Calculated properties

Ni6SnSb (space group Pmm2) by r2SCAN => distance to the convex hull 17 meV atom⁻¹, cohesion energy 4.33 eV per atom, DOS at E$_{F}$ 0.63 per eV per atom, bare electronic specific heat coefficient γ 11.84 mJ/(mol K²), theoretical density 9.82 g/cm^3, spin-orbit-corrected formation energy per atom -0.111 eV per atom
Co2WAl (space group P4/mmm) by r2SCAN => distance to the convex hull 65 meV atom⁻¹, cohesion energy 5.46 eV per atom, DOS at E$_{F}$ 0.30 per eV per atom, bare electronic specific heat coefficient γ 2.84 mJ/(mol K²), theoretical density 11.02 g/cm^3, spin-orbit-corrected formation energy per atom -0.197 eV per atom
BiRhY (space group F$\bar{4}$3m) by r2SCAN => distance to the convex hull 9 meV atom⁻¹, cohesion energy 4.79 eV per atom, DOS at E$_{F}$ 0.95 per eV per atom, bare electronic specific heat coefficient γ 6.69 mJ/(mol K²), theoretical density 9.13 g/cm^3, spin-orbit-corrected formation energy per atom -0.807 eV per atom
L12 IrMn$_{3}$ by r2SCAN => distance to the convex hull 0.0 meV atom⁻¹, cohesion energy 4.57 eV per atom, DOS at E$_{F}$ 0.37 per eV per atom, bare electronic specific heat coefficient γ 3.52 mJ/(mol K²), theoretical density 10.66 g/cm^3, spin-orbit-corrected formation energy per atom -0.359 eV per atom [expt.: density 11070 kg/m³ (L12 (AuCu3 type))]
NbTi$_{2}$C$_{2}$ (space group C2/c) by r2SCAN => distance to the convex hull 62 meV atom⁻¹, cohesion energy 6.98 eV per atom, DOS at E$_{F}$ 0.45 per eV per atom, bare electronic specific heat coefficient γ 5.25 mJ/(mol K²), theoretical density 5.63 g/cm^3
GaZn$_{3}$Ca$_{4}$ (space group R$\bar{3}$m) by r2SCAN => distance to the convex hull 39 meV atom⁻¹, cohesion energy 2.25 eV per atom, DOS at E$_{F}$ 0.65 per eV per atom, bare electronic specific heat coefficient γ 12.24 mJ/(mol K²), theoretical density 3.63 g/cm^3
AlPt$_{3}$Hf (space group C2/m) by r2SCAN => distance to the convex hull 108 meV atom⁻¹, cohesion energy 6.47 eV per atom, DOS at E$_{F}$ 0.30 per eV per atom, bare electronic specific heat coefficient γ 3.60 mJ/(mol K²), theoretical density 16.05 g/cm^3, spin-orbit-corrected formation energy per atom -1.037 eV per atom
Al$_{3}$Au$_{2}$Sc$_{3}$ (space group P$\bar{6}$2m) by r2SCAN => distance to the convex hull 93 meV atom⁻¹, cohesion energy 4.36 eV per atom, DOS at E$_{F}$ 0.48 per eV per atom, bare electronic specific heat coefficient γ 9.04 mJ/(mol K²), theoretical density 6.57 g/cm^3, spin-orbit-corrected formation energy per atom -0.669 eV per atom
AuPd$_{2}$Ba$_{2}$ (space group C2/m) by r2SCAN => distance to the convex hull 67 meV atom⁻¹, cohesion energy 3.78 eV per atom, DOS at E$_{F}$ 0.29 per eV per atom, bare electronic specific heat coefficient γ 3.45 mJ/(mol K²), theoretical density 7.85 g/cm^3, spin-orbit-corrected formation energy per atom -0.633 eV per atom
Cu$_{4}$Sr$_{2}$AsP$_{3}$ (space group P$\bar{4}$m2) by r2SCAN => distance to the convex hull 32 meV atom⁻¹, cohesion energy 3.84 eV per atom, DOS at E$_{F}$ 0.33 per eV per atom, bare electronic specific heat coefficient γ 7.8 mJ/(mol K²), theoretical density 5.76 g/cm^3
K6TiF12 (space group R-3) by r2SCAN => distance to the convex hull 62 meV atom⁻¹, cohesion energy 3.95 eV per atom, DOS at E$_{F}$ 0.65 per eV per atom, bare electronic specific heat coefficient γ 28.9 mJ/(mol K²), theoretical density 2.39 g/cm^3
PtSr$_{2}$I (space group P2$_{1}$/m) by r²SCAN+rVV10 => distance to the convex hull 0.0 meV atom⁻¹, cohesion energy 4.09 eV per atom, DOS at E$_{F}$ 0.38 per eV per atom, bare electronic specific heat coefficient γ 3.60 mJ/(mol K²), theoretical density 6.42 g/cm^3, spin-orbit-corrected formation energy per atom -1.187 eV per atom
GeTaS$_{3}$ (space group Pnma) by r²SCAN+rVV10 => distance to the convex hull 96 meV atom⁻¹, cohesion energy 5.08 eV per atom, DOS at E$_{F}$ 0.31 per eV per atom, bare electronic specific heat coefficient γ 3.65 mJ/(mol K²), theoretical density 5.05 g/cm^3, spin-orbit-corrected formation energy per atom -0.750 eV per atom
SnInNi$_{2}$Ba (space group P4/nmm) by r2SCAN => distance to the convex hull 134 meV atom⁻¹, cohesion energy 3.69 eV per atom, DOS at E$_{F}$ 0.78 per eV per atom, bare electronic specific heat coefficient γ 9.20 mJ/(mol K²), theoretical density 7.28 g/cm^3, spin-orbit-corrected formation energy per atom -0.296 eV per atom
VCe$_{2}$K$_{3}$Se$_{6}$ (space group C2/m) by r²SCAN+rVV10 => distance to the convex hull 47 meV atom⁻¹, cohesion energy 4.42 eV per atom, DOS at E$_{F}$ 0.72 per eV per atom, bare electronic specific heat coefficient γ 20.4 mJ/(mol K²), theoretical density 4.52 g/cm^3
Sn$_{3}$InAg$_{4}$Ca$_{2}$ (space group P$\bar{4}$m2) by r2SCAN => distance to the convex hull 56 meV atom⁻¹, cohesion energy 3.08 eV per atom, DOS at E$_{F}$ 0.42 per eV per atom, bare electronic specific heat coefficient γ 10.0 mJ/(mol K²), theoretical density 6.77 g/cm^3, spin-orbit-corrected formation energy per atom -0.301 eV per atom